[DFT-r2SCAN] PtGe4 (Ccce): cell volume (Z = 4) = 355.4 Å³, volume per atom = 17.77 Å³
[DFT-r2SCAN] Ba₃NiNb₂O₉ (P-3m1): cell volume V (Z = 1) = 203.2 Å³
[DFT-r2SCAN] Y₄PtAsSe₂ (P2/m): unit-cell volume (8 atoms) = 196.2 Å³
[PET-MAD-S 1.6 (machine-learned potential)] ZrTi₇Si₈ (Pmmm): volume of the conventional unit cell = 239.6 Å³, number of formula units Z = 1